{"formula": "Rb₂PtS₂", "sg": "Immm", "xc": "PBEsol", "lowest zone-center optical phonon frequency (negative if imaginary) [cm-1]": 59.63, "orientation-averaged phonon thermal conductivity at 300 K [W/mK]": 3.244, "isotopically pure lattice thermal conductivity κ_pure at 300 K, averaged over x, y and z [W/mK]": 3.268}
{"formula": "SrCu₂Si", "sg": "R-3m", "xc": "r²SCAN", "E_form [eV per atom]": -0.32}
{"formula": "Mg₃Pd₂Bi", "sg": "P4/mmm", "xc": "PBEsol with the coupling to phonons", "Sommerfeld coefficient [mJ/(mol K²)]": 8.57}
{"formula": "U(BO₃)₂", "sg": "C2/m", "xc": "r2SCAN+rVV10", "calculated band gap [eV]": 1.48}